r2SCAN + SOC gives conduction electrons in BiAgSeS (P63mc, #186) (remark: The undoped crystal's own electrons and holes change the coefficient by 10 μV/K or more up to 10¹⁸ per cm³ at 600 K and up to 10¹⁹ at 900 K, and the second set's often at heavier doping and lower temperature too. Those values hang on the gap, and on giving electrons and holes the same relaxation time. r2SCAN usually makes a gap too narrow. HSE06 gives these bands a gap of 0.85 eV) an absolute Seebeck coefficient S(T = 900 K) at doping level N = 1e+18 cm⁻³ of -230 μV K⁻¹, an absolute Seebeck coefficient S(T = 900 K) at doping level N = 1e+19 cm⁻³ of -282 μV K⁻¹, an absolute Seebeck coefficient S(T = 900 K) at doping level N = 1e+20 cm⁻³ of -160 μV K⁻¹ and an absolute Seebeck coefficient S(T = 900 K) at doping level N = 1e+21 cm⁻³ of -64 μV K⁻¹.

DFT (r2SCAN) predicts that Sn4Al2Ru (Cmcm, #63) has a magnetic moment of 0.00 μB per atom.

Boltzmann equation in r2SCAN+rVV10 gives Ga2In2AuAg3Te8 (P-4, #81) a lattice thermal conductivity anisotropy ratio κ_max/κ_min at 300 K (BTE, r2SCAN) of 1.18, a r2SCAN BTE phonon thermal conductivity κph in the direction of poorest heat conduction at 300 K of 0.50 W/m-K, an average phonon broadening relative to mode frequency at 300 K from the BTE with the r2SCAN functional of 5.80 % and an average lattice thermal conductivity at 300 K from the Boltzmann transport equation with r2SCAN of 0.56 W/m-K.

DFT (r2SCAN) gives Ta6C5 (P3112) an incompressibility of 283 GPa.

DFT-LDA gives ordered Hg0.5Mg0.5Se (Pmc21, #26) (+3.6% biaxial strain in the (001) plane) an energy relative to the unstrained structure of 15.94 meV/atom and a mean in-plane stress (negative in compression) of 2.537 GPa.

DFT (r2SCAN) gives Ga4IrRu2 (I4/mmm, #139) a zz component of the Ga electric-field-gradient tensor in its principal axis system of 10.1 ×10²¹ V/m² and an asymmetry parameter η of the Ga EFG tensor of 0.05.

DFT (r2SCAN) gives PtZr3S (Cmcm, #63) a shear elastic modulus of 54.7 GPa, a Young's modulus of 145 GPa, a Poisson coefficient of 0.33, a D_calc of 8.40 g/cm³, a bulk modulus of 140 GPa and a universal elastic anisotropy index of 0.39.

rev-vdW-DF2 gives AuNi4Sc (F-43m, #216) a volume of 12.9 Å³/atom.

DFT (r2SCAN) predicts that AgSrSeF (P4/nmm, #129) has an E_hull of 0.0 meV/atom, a cohesive energy of 4.28 eV/atom and a D_calc of 6.04 g/cm³.

DFT (r2SCAN) gives Ga4Ni2HfSc (Amm2, #38) a number of electrons in occupied 4s states per Ga atom of 1.1, an occupied Ga 4s band center relative to the Fermi level of -7.22 eV, a number of electrons in occupied 4p states per Ga atom of 2.4 and an occupied Ga 4p band center relative to the Fermi level of -3.60 eV.

DFT (r2SCAN) predicts that SnMgN2 (I-42d, #122) has an E_hull of 21 meV/atom, a cohesive energy of 4.12 eV/atom, a D_calc of 5.09 g/cm³ and a formation energy per atom including spin-orbit coupling of -0.476 eV/atom.

r2SCAN+D3(BJ) gives HfZrSn2S8 (P21/m) (2 + 2 superlattice) a formation energy per atom of -1.17 eV/atom.

r2SCAN+U gives the V4SrO10(01-1) surface (P-1, #2) (terminated by O (out of VO), with V (out of VO) and O beneath) a γ_surf of 0.77 J m⁻².

GFN1-xTB (tight binding) gives Bi2InTe4 (R-3m, #166) (R-3m order with 20% unlike pairs) (remark: doubtful: it includes the strain energy of another functional's geometry) an energy difference ΔE with respect to the R-3m arrangement having 40% dissimilar-atom pairs of 66.86 meV/atom.

PET-OMAD-S (machine-learned potential) predicts that Al3NAs2 (P-3m1) has a formation energy per atom of -0.25 eV/atom.

DFT (r2SCAN) predicts that Zn4Cu2Ca (I4/mmm, #139) has a colour parameter L* of 78, a colour parameter a* of 0.00, a CIE b* of -1 and a chroma in the CIE L*a*b* colour space of 1.